DFT results

## C15 NdMg$_2$(111)/cuprite Cu$_2$O(111) interface
r²SCAN+rVV10 results
remark: this method failed a lab check: work of separation
work of separation W$_{sep}$: 2.81 J/m^2

## CsPt$_2$P$_2$ in C2/m, No. 12
r2SCAN results
net magnetic moment μ: 0.0 μB/atom

## Cm in Fm-3m, No. 225
r2SCAN results
R(450 nm): 56 %
R(550 nm): 61 %
R(633 nm): 63 %
R(650 nm): 64 %

## WSTe in P-3m1
SOGGA results
average DOS within approximately ±0.2 eV of the Fermi level: 0.325 states/eV per atom

## tetragonal MgF$_2$(110)/fcc Au(100) interface
r²SCAN+rVV10 results
remark: an idealized interface; this method failed its lab check
reciprocal of the frozen-ion interface capacitance per unit area: 3.7 m²/F
clamped-ion EOT penalty: 1.3 Å

## Y4Cu3Ir in Im-3m
PBEsol results
cell volume per atom: 20 A^3/atom

## Mg$_3$Hf$_2$TiN$_6$ in C2/m, No. 12
r2SCAN results
cohesive energy with SOC: 5.83 eV per atom

## Ca$_4$BiSbO in I4mm, No. 107
r²SCAN and r²SCAN+rVV10 results
remark: signs depend on the cell's orientation
r$_{13}$^el: 0.15 pm/V
r$_{33}$^el: -0.13 pm/V
r$_{51}$^el: 0.17 pm/V

## U$_2$HfS$_6$ in C2/m, No. 12
r²SCAN+rVV10 results
formation energy from the elements: -1.7 eV per atom

## Rb$_3$Ag$_2$SrF$_9$ in C2/m, No. 12
r2SCAN results
energy offset ΔE to the next same-spin valence band: 0.14 eV

## TaNb6Pt in Amm2
r2SCAN results
colour parameter L*: 85
CIE a*: -1
b* value: 7
chroma (C*$_{ab}$): 7

## ScCu$_2$Au$_2$Sn in Imm2, No. 44
PBEsol results
remark: doubtful: the cell and its end members may not have kept one structure
mixing enthalpy with respect to F-43m ScCu$_4$Sn and F-43m ScAu$_4$Sn: -43.29 meV per atom

## Sc3Cu4Ge2Si2 in Immm
r2SCAN results
critical temperature for superconductivity with Coulomb parameter μ* = 0.10: 0.00 K
critical temperature for superconductivity with Coulomb parameter μ* = 0.16: 0.00 K

## Ti2NiZn in P4mm
r2SCAN results
Ni–Zn nearest-neighbor distance: 2.53 Å
Ti–Ni nearest-neighbor distance: 2.56 Å
Ti–Zn nearest-neighbor distance: 2.73 Å

## NaSr$_3$O$_3$F in I-43m, No. 217
PBEsol results
ρ$_{calc}$: 4.51 g/cm³

## CaZrRuO$_6$ in P-31c, No. 163
HSE06 results
computed band gap: 0.5 eV